First-principles data

Formula	Symmetry	System	Method	Remark	Highest optical phonon frequency at Γ [cm-1]
bismuth(III) sulfide (Bi$_2$S$_3$)	C2/m	-	r2SCAN+rVV10	without LO-TO splitting	269
Na2PdH6	Fm-3m	+2% uniaxial strain along [001]	PBEsol	without LO-TO splitting	1961
cubic perovskite AgMgF$_3$	-	-	r2SCAN	has imaginary modes; without LO-TO splitting	542
Sr$_2$Cu$_3$O$_5$	Cmmm	-	PET-OMat-S (machine-learned potential)	without LO-TO splitting	544
BaCo$_2$S$_3$	Cmcm	-	r2SCAN	has imaginary modes; without LO-TO splitting	366
TiVMo6	P4/mmm	-	PET-MAD-S 1.6 (machine-learned potential)	without LO-TO splitting	275
CrNi5	P-62m	-	MEAM (force field)	without LO-TO splitting	285
YGaN2	P-3m1	-	PBEsol	without LO-TO splitting	618